{"formula": "MgSnCl6", "sg": "R-3", "xc": "PET-MAD-S 1.6 (machine-learned potential)", "unit cell volume (hexagonal axes) [Å³]": 565.4, "number of atoms in the cell": 24, "volume per atom [Å³]": 23.56}
{"formula": "IrNiSi", "sg": "P4/nmm", "xc": "r2SCAN-L", "unit cell volume [Å³]": 74.80, "number of formula units Z": 2}
{"formula": "ordered Ga0.8Al0.2As0.1P0.3Sb0.6", "sg": "P1", "xc": "PET-MAD-S 1.6+D3(BJ) (machine-learned potential)", "unit cell volume (20 atoms) [Å³]": 501.1}
{"formula": "C15 ZrFe2", "xc": "MACE-MPA-0 (machine-learned potential)", "unit cell volume [Å³]": 353.0, "number of atoms in the cell": 24}
{"formula": "MnSe", "sg": "P6_3/mmc", "xc": "SevenNet-0 (machine-learned potential)", "unit cell volume (Z = 2) [Å³]": 77.37, "volume per atom [Å³]": 19.34}
{"formula": "Ba4Nb2O9", "sg": "P-6", "xc": "r²SCAN", "unit cell volume (Z = 3) [Å³]": 781.2}
{"formula": "ScAlN2", "sg": "P3m1", "xc": "PBE", "unit cell volume [Å³]": 150.6, "number of formula units Z": 3}
{"formula": "rhombohedral In2O3", "xc": "r²SCAN", "unit cell volume (hexagonal axes, Z = 6) [Å³]": 382.6}
{"formula": "CrVPt2Cd2", "sg": "R3m", "xc": "PET-OMat-S (machine-learned potential)", "remark": "not the ground state", "unit cell volume (hexagonal axes) [Å³]": 343.6, "number of formula units Z": 3}
{"formula": "Fe6Sn", "sg": "C2/m", "xc": "PET-OMat-S (machine-learned potential)", "unit cell volume [Å³]": 179.0, "number of atoms in the cell": 14, "volume per atom [Å³]": 12.78}
{"formula": "gamma-MoC", "sg": "P-6m2", "xc": "PBE", "unit cell volume [Å³]": 20.84, "number of formula units Z": 1}
{"formula": "ZrRuB", "sg": "P-62m", "xc": "r²SCAN", "unit cell volume [Å³]": 119.4, "number of formula units Z": 3}
{"formula": "LaPuZn2Sb2O2", "sg": "P4mm", "xc": "r²SCAN", "unit cell volume [Å³]": 167.8, "number of atoms in the cell": 8}
{"formula": "PaUTiO6", "sg": "Pc", "xc": "PBE", "unit cell volume [Å³]": 227.5, "number of formula units Z": 2}
{"formula": "C15 YIr2", "sg": "Fd-3m", "xc": "r2SCAN+rVV10", "unit cell volume [Å³]": 424.3, "number of atoms in the cell": 24}
{"formula": "Y2Cu3AgGe4", "sg": "P-4m2", "xc": "r²SCAN", "unit cell volume (Z = 1) [Å³]": 175.1}
{"formula": "Cs2CuCl4", "sg": "Pnma", "xc": "r2SCAN+D3", "unit cell volume [Å³]": 898.0, "number of formula units Z": 4}
{"formula": "trigonal Se", "sg": "P3_221", "xc": "PBE+D3(BJ)", "unit cell volume [Å³]": 73.30, "number of atoms in the cell": 3}
{"formula": "Ag2CuAl", "sg": "P4/mmm", "xc": "SCAN+rVV10", "unit cell volume [Å³]": 59.16, "number of formula units Z": 1}
{"formula": "CuBSSe", "sg": "I2_12_12_1", "xc": "HSE06", "unit cell volume (Z = 4) [Å³]": 248.1}
{"formula": "B2 CoAl", "sg": "Pm-3m", "xc": "PBE+SOC", "unit cell volume [Å³]": 23.19, "number of formula units Z": 1}
{"formula": "In6Se7", "sg": "P21/m", "xc": "r2SCAN+rVV10", "unit cell volume [Å³]": 671.5, "number of formula units Z": 2}
{"formula": "CaPdZn", "sg": "Pnma", "xc": "r²SCAN", "unit cell volume [Å³]": 239.3, "number of atoms in the cell": 12}
{"formula": "La4Bi3Te", "sg": "Cmmm", "xc": "PBEsol", "unit cell volume [Å³]": 553.7, "number of atoms in the cell": 16, "volume per atom [Å³]": 34.61}
{"formula": "orthorhombic ZnSnN2", "sg": "Pna21", "xc": "PBE", "unit cell volume [Å³]": 222.5, "number of atoms in the cell": 16}
{"formula": "PbCO3", "sg": "Pmmn", "xc": "MACE-MPA-0 (machine-learned potential)", "unit cell volume (Z = 2) [Å³]": 132.7}
{"formula": "Ga5AlP4Sb2", "sg": "Pmm2", "xc": "PBEsol", "unit cell volume [Å³]": 272.5, "number of atoms in the cell": 12}
{"formula": "MnRuAs", "sg": "P-62m", "xc": "SevenNet-l3i5 (machine-learned potential)", "unit cell volume (9 atoms) [Å³]": 134.0, "volume per atom [Å³]": 14.89}
{"formula": "Al2Te3", "sg": "Imm2", "xc": "MS1", "unit cell volume [Å³]": 334.2, "number of atoms in the cell": 10}
{"formula": "Th2Cu", "sg": "I4/mcm", "xc": "r²SCAN", "unit cell volume [Å³]": 305.6, "number of atoms in the cell": 12}
{"formula": "SnGe11Si2", "sg": "R3m", "xc": "PBEsol", "unit cell volume (hexagonal axes, Z = 3) [Å³]": 972.4}
{"formula": "CdZnTe2", "sg": "Fdd2", "xc": "r²SCAN", "unit cell volume (32 atoms) [Å³]": 1015}